DFT results

r2SCAN+rVV10 gives monoclinic thallium tungsten oxide Tl₂WO₄ (space group C2) a volume of the unit cell (Z = 4) of 527.8 Å³ and a volume per atom of 18.85 Å³.
r2SCAN predicts that TiAlN2 (space group P4/mmm) has a volume of the unit cell of 36.01 Å³, a number of formula units Z of 1 and a volume per atom of 9.004 Å³.